| Crystal | Space group | Method | Result |
|---|---|---|---|
| YVOSe$_2$ | C2/m | MS0 | volume of the conventional unit cell 363.6 Å³; number of formula units Z 4 |
| Nb$_2$Mn$_{21}$B$_6$ | Fm$\bar{3}$m | DFT-r2SCAN | volume of the conventional unit cell 1313 Å³; number of atoms in the cell 116; volume per atom 11.32 Å³ |